Calculated properties

Compound  Space group  Method  Result
ScHfAu  P4mm, no. 99  r2SCAN meta-GGA  occupation n_3d per Sc atom 1.8; DOS-weighted average of E − EF over occupied Sc 3d states -2.04 eV; occupation n_5d per Hf atom 3.1; DOS-weighted average of E − EF over occupied Hf 5d states -1.64 eV; occupation n_5d per Au atom 9.6; DOS-weighted average of E − EF over occupied Au 5d states -5.35 eV
In2Sn  Fm-3m, no. 225  r2SCAN meta-GGA  atomic volume 30.8 A^3/atom